Computed values

Ca2MgRhO6 [P21/c] | r2SCAN meta-GGA | single-crystal elastic constant C46: -0.2 GPa
Nb2Ru5SiB2 [P4/mbm] | r2SCAN meta-GGA | net spin moment: 0.00 μB per atom
In2Se [Pnnm], at 4 GPa | SevenNet-0 (machine-learned potential) | cell volume per atom: 25.9 Å³/atom
Y5AgTe4 [I4/m], (110) surface, ending in Te over Y | r²SCAN+rVV10 | vertical relaxation of surface tellurium (negative towards the centre of the slab): 0.19 Å